Task: estimate the r2SCAN+U result for Mg2MnF6 (P42/mnm).
Answer: conventional cell volume 209.0 Å³ and number of atoms in the cell 18

Task: estimate the PBE+D3(BJ) result for ordered Nb0.5Ta0.5MoS4 (P-6m2).
Answer: conventional cell volume (12 atoms) 215.7 Å³

Q: What does DFT-r2SCAN give for Au3Pd4Sc2 (C2/m)?
A: The conventional cell volume (Z = 2) is 298.8 Å³ and the volume per atom is 16.60 Å³.

Q: What does BEEF-vdW give for InBiAu2Cu (P3m1)?
A: The conventional cell volume (Z = 1) is 113.2 Å³.

Task: estimate the SevenNet-l3i5 (machine-learned potential) result for Ta2LaCeS2 (P4mm).
Answer: conventional cell volume 143.8 Å³ and number of atoms in the cell 6

Q: What does PET-OMAD-S (machine-learned potential) give for PbSn5C2Ge4 (C2)?
A: The conventional cell volume (24 atoms) is 582.5 Å³.

Task: estimate the r2SCAN+rVV10 result for Ag5NaCl8 (I-4).
Answer: conventional cell volume (28 atoms) 595.6 Å³ and volume per atom 21.27 Å³

Q: What does MACE-MPA-0 (machine-learned potential) give for Sc2Y2Se3S (Pm)?
A: The conventional cell volume is 175.1 Å³ and the number of formula units Z is 1.

Q: What does DFT-HSE06 give for CsPCl6 (F-43m)?
A: The conventional cell volume (Z = 4) is 1138 Å³.

Task: estimate the PBEsol+U result for SiO2 (Fd-3m).
Answer: conventional cell volume (24 atoms) 408.2 Å³ and volume per atom 17.01 Å³

Q: What does DFT-PBE give for Sn3HfO8 (Immm)?
A: The conventional cell volume is 607.6 Å³ and the number of formula units Z is 4.

Task: estimate the DFT-r2SCAN result for Ba3Al3Si2 (Cmcm).
Answer: conventional cell volume 956.2 Å³ and number of atoms in the cell 32